Computed values

Calculations on Ba$_3$Rh(CN)$_3$ [P6$_3$/m] with r²SCAN yield an α$_e$ of 1.75, an E$_b$ (electron polaron) of 56 meV, a polaronic electron mass of 1.0 m0, an α$_h$ of 2.61, a binding energy E$_{pol}$ of a hole polaron of 86 meV and a polaron mass for holes of 3.0 m0.
Calculations on tetragonal barium tetrafluorostannate with r2SCAN+rVV10 and r2SCAN yield an α$_e$ of 4.82, an E$_b$ (electron polaron) of 205 meV and an average energy of the polar longitudinal-optic modes of 40 meV.
With r²SCAN, we obtain for H-type lanthanum disilicate an α$_e$ of 12.1 and an average energy of the polar longitudinal-optic modes of 54 meV.
With r2SCAN+rVV10 and r2SCAN, we obtain for intermetallic La$_3$Cu$_3$Bi$_4$ [I$\bar{4}$3d] an α$_e$ of 0.105, an E$_b$ (electron polaron) of 1.6 meV, a polaronic electron mass of 0.27 m0, an α$_h$ of 0.172, a binding energy E$_{pol}$ of a hole polaron of 2.6 meV and a polaron mass for holes of 0.82 m0.
With r2SCAN+rVV10 and r2SCAN, we obtain for K$_2$PdBr$_4$ (potassium tetrabromopalladate(II)) [P4/mmm] an α$_e$ of 3.45, an E$_b$ (electron polaron) of 61 meV, a polaronic electron mass of 2.0 m0 and an average energy of the polar longitudinal-optic modes of 17 meV.
Calculations on ordered SnSe$_{0.25}$S$_{0.75}$ [Pm] with r2SCAN+rVV10 and r2SCAN yield an α$_e$ of 0.492, an E$_b$ (electron polaron) of 14 meV, a polaronic electron mass of 0.31 m0, an α$_h$ of 0.778, a binding energy E$_{pol}$ of a hole polaron of 23 meV and a polaron mass for holes of 0.65 m0.
Calculations on RbSmSe$_2$ (rubidium samarium selenide) [R$\bar{3}$m] with r2SCAN+rVV10 and r2SCAN yield an α$_e$ of 2.04, an E$_b$ (electron polaron) of 49 meV, a polaronic electron mass of 0.80 m0, an α$_h$ of 2.24, a binding energy E$_{pol}$ of a hole polaron of 54 meV and a polaron mass for holes of 1.0 m0.
Calculations on NaCaIrH6 [F-43m] with r²SCAN yield an α$_e$ of 2.14, an E$_b$ (electron polaron) of 88 meV, a polaronic electron mass of 0.79 m0 and an average energy of the polar longitudinal-optic modes of 40 meV.
With r²SCAN, we obtain for Na2PdC2 [P-3m1] an α$_e$ of 0.752, an E$_b$ (electron polaron) of 18 meV, a polaronic electron mass of 0.28 m0, an α$_h$ of 1.76, a binding energy E$_{pol}$ of a hole polaron of 47 meV and a polaron mass for holes of 1.6 m0.
With r²SCAN, we obtain for layered perovskite Rb$_2$MgF$_4$ an α$_e$ of 4.01, an E$_b$ (electron polaron) of 178 meV, a polaronic electron mass of 1.3 m0 and an average energy of the polar longitudinal-optic modes of 42 meV.
Calculations on Ba$_3$SeF$_3$ [R$\bar{3}$] with r2SCAN+rVV10 and r2SCAN yield an α$_e$ of 2.52, an E$_b$ (electron polaron) of 75 meV, a polaronic electron mass of 1.9 m0 and an average energy of the polar longitudinal-optic modes of 29 meV.
With r²SCAN, we obtain for triclinic dicalcium phosphate [P1] an α$_e$ of 2.79, an E$_b$ (electron polaron) of 197 meV, a polaronic electron mass of 0.95 m0, an α$_h$ of 13.7 and an average energy of the polar longitudinal-optic modes of 68 meV.
Calculations on Y$_2$O$_2$(SeO$_4$) [I4$_1$/acd] with r²SCAN yield an α$_e$ of 2.67, an E$_b$ (electron polaron) of 160 meV, a polaronic electron mass of 1.4 m0 and an average energy of the polar longitudinal-optic modes of 58 meV.
With r²SCAN, we obtain for SrZr$_3$O$_4$F$_6$ [Fm$\bar{3}$m] an α$_e$ of 17.0, an α$_h$ of 23.8 and an average energy of the polar longitudinal-optic modes of 62 meV.
Calculations on Cu$_2$MgSiSe$_4$ [I$\bar{4}$2m] with r²SCAN yield an α$_e$ of 0.247, an E$_b$ (electron polaron) of 9.1 meV, a polaronic electron mass of 0.17 m0, an α$_h$ of 0.527, a binding energy E$_{pol}$ of a hole polaron of 19 meV and a polaron mass for holes of 0.87 m0.
With r²SCAN, we obtain for MgAl$_2$GeN$_4$ [I$\bar{4}$2m] an α$_e$ of 0.688, an E$_b$ (electron polaron) of 72 meV, a polaronic electron mass of 0.38 m0, an α$_h$ of 1.94 and a binding energy E$_{pol}$ of a hole polaron of 206 meV.
Calculations on BaY$_2$S$_4$ (barium yttrium sulfide) [Cmcm] with r2SCAN+rVV10 and r2SCAN yield an α$_e$ of 1.71, an E$_b$ (electron polaron) of 61 meV, a polaronic electron mass of 0.71 m0, an α$_h$ of 2.26, a binding energy E$_{pol}$ of a hole polaron of 82 meV and a polaron mass for holes of 1.4 m0.
With r2SCAN+rVV10 and r2SCAN, we obtain for Al$_2$GeTe$_4$ [I$\bar{4}$] an α$_e$ of 0.677, an E$_b$ (electron polaron) of 15 meV, a polaronic electron mass of 0.79 m0, an α$_h$ of 0.511, a binding energy E$_{pol}$ of a hole polaron of 11 meV and a polaron mass for holes of 0.46 m0.
With r²SCAN, we obtain for Bi$_2$O$_2$S (bismuth oxysulfide) [Pnnm] an α$_e$ of 0.944, an E$_b$ (electron polaron) of 39 meV and a polaronic electron mass of 0.26 m0.
Calculations on Hg$_2$PCl$_2$ [C2/m] with r2SCAN+rVV10 and r2SCAN yield an α$_e$ of 2.04, an E$_b$ (electron polaron) of 32 meV, a polaronic electron mass of 0.50 m0, an α$_h$ of 3.68, a binding energy E$_{pol}$ of a hole polaron of 58 meV and a polaron mass for holes of 2.8 m0.
Calculations on Na$_2$Mg(SeO$_4$)$_2$·2H$_2$O [P$\bar{1}$] with r²SCAN yield an α$_e$ of 3.13, an E$_b$ (electron polaron) of 176 meV, a polaronic electron mass of 1.1 m0 and an average energy of the polar longitudinal-optic modes of 54 meV.
With r²SCAN, we obtain for ordered In$_{0.125}$Ga$_{0.875}$N [Cm] an α$_e$ of 0.404, an E$_b$ (electron polaron) of 36 meV, a polaronic electron mass of 0.18 m0, an α$_h$ of 1.18, a binding energy E$_{pol}$ of a hole polaron of 105 meV and a polaron mass for holes of 2.0 m0.
With r²SCAN, we obtain for Sr$_4$Zr$_4$O$_{11}$ (strontium zirconium oxide) [P1] an α$_e$ of 2.44, an E$_b$ (electron polaron) of 163 meV, a polaronic electron mass of 1.9 m0, an α$_h$ of 2.72 and a binding energy E$_{pol}$ of a hole polaron of 185 meV.
With r²SCAN, we obtain for LiIO3 [P63] an α$_e$ of 2.34, an E$_b$ (electron polaron) of 160 meV, a polaronic electron mass of 1.6 m0 and an average energy of the polar longitudinal-optic modes of 66 meV.